Calculated properties

With DFT (PBE), we obtain for LiBeBN2 (space group P-421m) a magnetic moment per formula unit of 0.00 μB.
Calculations on TaFeB2 (space group Pnma) with r2SCAN meta-GGA yield a magnetic moment per formula unit of 0.00 μB.
Calculations on MgV2O5 (space group Cmcm) with r2SCAN meta-GGA yield a magnetic moment per formula unit of 0.00 μB.
Calculations on AlAsO4 (space group Cmmm) with r2SCAN meta-GGA yield a magnetic moment per formula unit of 0.00 μB.
Calculations on NaNb2O4(AsO4) (space group P21/c) with r2SCAN meta-GGA yield a magnetic moment per formula unit of 0.00 μB.
With optB88-vdW, we obtain for CsTiTeSe (space group Pmm2) (remark: another spin order may be lower) a magnetic moment per formula unit of 1.00 μB.
With r2SCAN meta-GGA, we obtain for NaSi2O4(OH)·H2O (space group Fdd2) a magnetic moment per formula unit of 0.00 μB.
Calculations on zinc gallate spinel with r2SCAN+rVV10 yield a magnetic moment per formula unit of 0.00 μB.
With vdW-DF-cx, we obtain for NaLa2FeO6 (space group R-3) (remark: other calculations of this phase find no net moment) a magnetic moment per formula unit of 3.0 μB.
With r2SCAN meta-GGA, we obtain for O3-NaCoO2 (space group R-3m) a magnetic moment per formula unit of 0.00 μB.
Calculations on ScOF (space group Imma) with HSE06 hybrid DFT yield a magnetic moment per formula unit of 0.00 μB.
With r2SCAN meta-GGA, we obtain for MgHfWO6 (space group P312) a magnetic moment per formula unit of 0.00 μB.
Calculations on RbLiSe (space group P4/nmm) with r2SCAN+rVV10 yield a magnetic moment per formula unit of 0.00 μB.
Calculations on NaEr4Ge4 (space group Pnma) with r2SCAN meta-GGA (remark: 4f moments left out) yield a magnetic moment per formula unit of 0.00 μB.
With r2SCAN+SOC, we obtain for CsUAgSe3 (space group Cmcm) a magnetic moment per formula unit of 1.90 μB.
With r2SCAN meta-GGA, we obtain for ScMn2Ge2 (space group I4/mmm) a magnetic moment per formula unit of 0.00 μB.
With r2SCAN+D4, we obtain for rock-salt gadolinium arsenide (remark: in its own antiferromagnetic order) a magnetic moment per formula unit of 0.00 μB.
Calculations on Ti3AlP4 (space group R-3m) with r2SCAN+rVV10 yield a magnetic moment per formula unit of 0.00 μB.
With r2SCAN+U+rVV10, we obtain for Fe8O9(OH)6 (space group C2) a magnetic moment per formula unit of 0.00 μB.
With HSE06 hybrid DFT, we obtain for lithium iron nitride (space group Ibam) a magnetic moment per formula unit of 0.00 μB.
With r2SCAN-L, we obtain for TaTiCo10 (space group Pmmm) (remark: doubtful; another spin order may be lower) a magnetic moment per formula unit of 11.87 μB.
With r2SCAN meta-GGA, we obtain for MnTi2N3 (space group P-3m1) a magnetic moment per formula unit of 0.00 μB.
With r2SCAN meta-GGA, we obtain for V3Cu2 (space group Fmmm) (remark: the magnetic order is undecided) a magnetic moment per formula unit of 0.00 μB.
Calculations on CuCoF3 (space group P-1) with r2SCAN+U (remark: the magnetic order is undecided) yield a magnetic moment per formula unit of 0.06 μB.